{"formula": "zinc-blende MgTe", "xc": "SevenNet-0 (machine-learned potential)", "volume of the unit cell (Z = 4) [Å³]": 276.0, "volume per atom [Å³]": 34.51}
{"formula": "Co2 Nb1 Ru2 Ti1", "sg": "Imm2", "xc": "HSE", "volume of the unit cell [Å³]": 162.2, "number of formula units Z": 2, "volume per atom [Å³]": 13.51}
{"formula": "B3 Na1 S5", "sg": "P1", "xc": "r²SCAN", "volume of the unit cell [Å³]": 174.0, "number of atoms in the cell": 9, "volume per atom [Å³]": 19.33}
{"formula": "C1 Ga1 Ti3", "sg": "Pm-3m", "xc": "MS-B86bl", "volume of the unit cell (Z = 1) [Å³]": 71.93}